DFT results

Within Boltzmann equation in r²SCAN+rVV10, ScSbTe3 in P3m1, trigonal (temperature: 300) is found to have a direction-averaged lattice contribution to the thermal conductivity at 300 K from Boltzmann transport theory at the r2SCAN level of 2.77 W/mK, a lattice thermal conductivity along the least conductive direction at 300 K (dispersion-corrected r2SCAN) of 0.74 W/mK, a max/min LTC anisotropy at 300 K (DFT-r2SCAN + BTE) of 5.14, a r2SCAN+vdW average phonon linewidth-to-frequency ratio at 300 K of 1.8 % and a r2SCAN BTE coherent share of κ_lat at 300 K of 1.91 %. Within Boltzmann equation in r²SCAN, Li2CuVSe2S2 in P2 (temperature: 300) is found to have a direction-averaged lattice contribution to the thermal conductivity at 300 K from Boltzmann transport theory at the r2SCAN level of 3.80 W/mK, a minimum over directions of the r2SCAN lattice thermal conductivity (LTC) at 300 K of 2.21 W/mK, a r2SCAN anisotropy ratio (max/min) of the lattice thermal conductivity κL at 300 K of 3.1, a mode-averaged phonon linewidth normalized by frequency at 300 K with the r2SCAN meta-GGA of 2.4 % and a r2SCAN BTE coherent share of κ_lat at 300 K of 1.93 %. Tl2CuCdScTe4 in R3m, rhombohedral (temperature: 300) was studied in Boltzmann equation in r²SCAN, where its direction-averaged lattice contribution to the thermal conductivity at 300 K from Boltzmann transport theory at the r2SCAN level equals 0.66 W/mK, its smallest eigenvalue of the κL tensor at 300 K (r2SCAN-BTE) equals 0.27 W/mK, its max/min LTC anisotropy at 300 K (DFT-r2SCAN + BTE) equals 3.21, its average relative linewidth ⟨Γ/ω⟩ at 300 K from the r2SCAN phonon Boltzmann equation equals 4.97 % and its r2SCAN BTE coherent share of κ_lat at 300 K equals 17.75 %. andalusite (Al2SiO5) (temperature: 300, grain: 20) was studied in Boltzmann equation in r²SCAN, where its direction-averaged lattice contribution to the thermal conductivity at 300 K from Boltzmann transport theory at the r2SCAN level equals 11.22 W/mK, its smallest eigenvalue of the κL tensor at 300 K (r2SCAN-BTE) equals 7.43 W/mK, its max/min LTC anisotropy at 300 K (DFT-r2SCAN + BTE) equals 1.94, its average relative linewidth ⟨Γ/ω⟩ at 300 K from the r2SCAN phonon Boltzmann equation equals 1.81 %, its r2SCAN BTE coherent share of κ_lat at 300 K equals 7.31 % and its r2SCAN orientationally averaged lattice thermal conductivity κ_lat for 20 nm grains at 300 K equals 4.4 W/mK. Experiment gives Al2SiO5 (Pnnm) a thermal conductivity of 11 W/(m K) (andalusite, single crystal, 273 K, crystal orientation unknown). Within Boltzmann equation in r²SCAN, Ga3SiCN3 in P3m1, trigonal (temperature: 300) is found to have a direction-averaged lattice contribution to the thermal conductivity at 300 K from Boltzmann transport theory at the r2SCAN level of 159.60 W/mK, a minimum over directions of the r2SCAN lattice thermal conductivity (LTC) at 300 K of 119.8 W/mK, a max/min LTC anisotropy at 300 K (DFT-r2SCAN + BTE) of 1.50, an average relative linewidth ⟨Γ/ω⟩ at 300 K from the r2SCAN phonon Boltzmann equation of 0.20 % and a r2SCAN BTE coherent share of κ_lat at 300 K of 0.00 %. MgCdS2 in P3m1 (temperature: 300) was studied in Boltzmann equation in r²SCAN+rVV10, where its direction-averaged lattice contribution to the thermal conductivity at 300 K from Boltzmann transport theory at the r2SCAN level equals 8.45 W/mK, its lattice thermal conductivity along the least conductive direction at 300 K (dispersion-corrected r2SCAN) equals 2.94 W/mK, its κ_lat anisotropy (most conductive over least conductive direction) at T = 300 K in r2SCAN with a dispersion correction equals 3.8, its r2SCAN+vdW average phonon linewidth-to-frequency ratio at 300 K equals 1.0 % and its r2SCAN BTE coherent share of κ_lat at 300 K equals 1.63 %. Within Boltzmann equation in r²SCAN+rVV10, In2SiTe in I-42d, tetragonal (temperature: 300) is found to have a direction-averaged lattice contribution to the thermal conductivity at 300 K from Boltzmann transport theory at the r2SCAN level of 6.16 W/mK, a smallest eigenvalue of the κL tensor at 300 K (r2SCAN-BTE) of 5.48 W/mK, a max/min LTC anisotropy at 300 K (DFT-r2SCAN + BTE) of 1.19, an average relative linewidth ⟨Γ/ω⟩ at 300 K from the r2SCAN phonon Boltzmann equation of 0.75 % and a r2SCAN BTE coherent share of κ_lat at 300 K of 1.44 %.